First-principles data

Calculations on LiIBr2 (R-3m, No. 166) with DFT (LDA) yield a volume of the unit cell (hexagonal axes) of 342.3 Å³ and a number of atoms in the cell of 12.

Calculations on MgCd2Te3 (P3m1, No. 156) with DFT-PBEsol yield a volume of the unit cell of 407.3 Å³, a number of atoms in the cell of 12 and a volume per atom of 33.94 Å³.

With DFT (LDA), we obtain for PbFCl-type BaFCl a volume of the unit cell of 130.4 Å³ and a number of atoms in the cell of 6.

With DFT-HSE06, we obtain for SrEuCu2As2 (P-3m1, No. 164) a volume of the unit cell of 133.5 Å³, a number of atoms in the cell of 6 and a volume per atom of 22.26 Å³.

With r2SCAN+rVV10, we obtain for CsPmSnS3 (P21/m, No. 11) a volume of the unit cell of 390.5 Å³ and a number of atoms in the cell of 12.

With DFT-HSE06, we obtain for Rb4Te3Se (Pm, No. 6) a volume of the unit cell (8 atoms) of 317.9 Å³ and a volume per atom of 39.73 Å³.

With MACE-MPA-0 (machine-learned potential), we obtain for Ag2NiAu9 (C2/m, No. 12) a volume of the unit cell of 419.0 Å³ and a number of formula units Z of 2.

Calculations on fcc Ti with DFT-PBEsol yield a volume of the unit cell of 66.96 Å³ and a number of atoms in the cell of 4.

With r2SCAN+SOC, we obtain for InGa3AsBi3 (R3m, No. 160) a volume of the unit cell (hexagonal axes, 24 atoms) of 754.5 Å³ and a volume per atom of 31.44 Å³.

With SevenNet-l3i5 (machine-learned potential), we obtain for NaAu2Sb (Fm-3m, No. 225) a volume of the unit cell (16 atoms) of 337.2 Å³.

Calculations on ZrB12 (Fm-3m, No. 225) with MS2 yield a volume of the unit cell (52 atoms) of 400.4 Å³.

Calculations on CrAsS (P213, No. 198) with r2SCAN+rVV10 yield a volume of the unit cell (Z = 4) of 208.3 Å³.

Calculations on Ti4GaAl3 (Cmmm) with DFT-PBEsol yield a volume of the unit cell of 249.3 Å³, a number of formula units Z of 2 and a volume per atom of 15.58 Å³.

With PET-OMat-S (machine-learned potential), we obtain for NbP (Fm-3m, No. 225) a volume of the unit cell (Z = 4) of 132.0 Å³.

Calculations on ScGe2SbS5 (P3m1, No. 156) with rev-vdW-DF2 yield a volume of the unit cell of 192.3 Å³ and a number of formula units Z of 1.

With SevenNet-l3i5+D3(BJ) (machine-learned potential), we obtain for YIn3N4 (C2/m, No. 12) a volume of the unit cell of 422.0 Å³ and a number of atoms in the cell of 32.

Calculations on YScSi2 (Amm2, No. 38) with DFT-r2SCAN yield a volume of the unit cell (Z = 2) of 159.9 Å³ and a volume per atom of 19.99 Å³.

Calculations on Ni2GaSb (P-6m2, No. 187) with PET-OMat-S (machine-learned potential) yield a volume of the unit cell (Z = 1) of 63.46 Å³ and a volume per atom of 15.86 Å³.

With r2SCAN+D4, we obtain for Ba2YCu3O7 (Pmmm, No. 47) a volume of the unit cell of 170.6 Å³ and a number of atoms in the cell of 13.

Calculations on SrTa2O6 (Pbcn) with DFT-HSE06 yield a volume of the unit cell (Z = 4) of 486.4 Å³ and a volume per atom of 13.51 Å³.

Calculations on NbI2Br2 (Cm, No. 8) with r2SCAN+rVV10 yield a volume of the unit cell of 660.4 Å³ and a number of atoms in the cell of 20.

With DFT-PBEsol, we obtain for HgSO4 (Pmn21, No. 31) a volume of the unit cell of 153.9 Å³ and a number of atoms in the cell of 12.

Calculations on Al2B2N2AsP (Pmm2, No. 25) with MACE-MPA-0+D3(BJ) (machine-learned potential) (remark: doubtful: it relaxed to a cell whose proportions differ from the given one's by over 8%) yield a volume of the unit cell of 105.8 Å³, a number of formula units Z of 1 and a volume per atom of 13.23 Å³.

With r2SCAN+rVV10, we obtain for GaAlTe2 (Cmc21) a volume of the unit cell of 1495 Å³, a number of formula units Z of 12 and a volume per atom of 31.14 Å³.

Calculations on NaTl2PuI6 (R3) with r2SCAN+U yield a volume of the unit cell (hexagonal axes, 30 atoms) of 1342 Å³ and a volume per atom of 44.73 Å³.

Calculations on Ru2Rh (Cmcm) with PET-OMat-S (machine-learned potential) yield a volume of the unit cell (12 atoms) of 166.2 Å³.

Calculations on SrPdZnAs2 (I-4m2, No. 119) with DFT-PBEsol yield a volume of the unit cell of 199.7 Å³ and a number of formula units Z of 2.

With r2SCAN+rVV10, we obtain for CsICl2 (P4/mmm) a volume of the unit cell (Z = 1) of 166.3 Å³ and a volume per atom of 41.58 Å³.

Calculations on Yb2FeS4 (Fd-3m) with DFT-r2SCAN yield a volume of the unit cell (Z = 8) of 1273 Å³ and a volume per atom of 22.74 Å³.

With DFT-PBE, we obtain for Fe3Cd9Si (P63/mmc, No. 194) a volume of the unit cell (Z = 2) of 481.8 Å³.

With DFT-PBEsol, we obtain for VOS (Pmn21) a volume of the unit cell (Z = 2) of 79.27 Å³.

With PET-OMat-S (machine-learned potential), we obtain for LaIrGa3 (Fmm2) a volume of the unit cell of 406.2 Å³ and a number of atoms in the cell of 20.